{"formula": "Ag4Mg5Tl", "sg": "P4/mmm", "xc": "DFT-PBEsol", "volume of the unit cell (Z = 1) [Å³]": 188.8}